DFT results

Q: What does r²SCAN give for TaNbIr6 in P4/mmm?
A: The closest Ir–Ir contact distance is 2.76 Å, the distance between the nearest niobium and iridium atoms is 2.76 Å and the distance between the nearest tantalum and iridium atoms is 2.76 Å.

Task: estimate the r²SCAN result for RbCoZrS3 (rubidium cobalt zirconium sulfide) in P21/m.
Answer: enthalpy of formation -1.4 eV/atom

Task: estimate the r²SCAN+rVV10 result for Sr2CaSe3 in P-3m1 (at 600 K).
Answer: κ_lat 4.1 W/(m·K), lattice contribution to thermal conductivity in the isotopically pure limit 4.2 W/(m·K), κph with boundary scattering for 100 nm grains 3.3 W/(m·K), lattice component of thermal diffusivity 2.9 mm²/s, volumetric specific heat at constant volume 1.42 MJ/(m³ K) and heat-capacity-weighted relative anharmonic linewidth (% of phonon frequency) 2.1

Q: What does r²SCAN+rVV10 give for BaYPdTe3 (barium yttrium palladium telluride) in Cmcm?
A: The real part ε1 of the complex permittivity for 633 nm light is 8.1 and the ε2 at 633 nm is 3.1.